First-principles data

Task: estimate the r2SCAN meta-GGA result for K3 O4 V1 in Pnma.
Answer: self-trapping energy EST for electrons 0.92 eV, electron polaron level below the CBM 2.10 eV and V-centered electron polaron level depth 2.10 eV